DFT results

With HSE06, we obtain for Ni2FeGe in F-43m a calculated band gap of 0.00 eV. Calculations on TlSeS in C2 with r2SCAN+rVV10 yield a calculated band gap of 0.59 eV. Calculations on AuZnBi in R-3m with HSE06 yield a calculated band gap of 0.00 eV. With HSE06, we obtain for SrSn2Te3 in Pmc21 a calculated band gap of 0.90 eV. With HSE06, we obtain for La2S2HF in Pmmn a calculated band gap of 3.19 eV. With HSE06+D3, we obtain for orthorhombic CaTiO3 in Pnma a calculated band gap of 4.01 eV. Measurements on CaTiO3 (Pnma) find a band gap of 3.5 eV (perovskite, approximate). With r2SCANh, we obtain for beta-K2SO4-type Ba2SiO4 a calculated band gap of 6.25 eV. Calculations on Mg3MoP4 in Pmn21 (-1% axial strain in the [100] direction) with PBEsol+DMFT yield a calculated band gap of 0.82 eV. With HSE06, we obtain for VCrRh10 in Imm2 a calculated band gap of 0.00 eV. With HSE06, we obtain for C12H14Cl2N2Zn in C2/c a calculated band gap of 4.89 eV. Calculations on Na3AuSe2 in R-3c with r2SCAN yield a calculated band gap of 2.39 eV. With B3LYP, we obtain for CSe2 in P42/mnm a calculated band gap of 3.32 eV.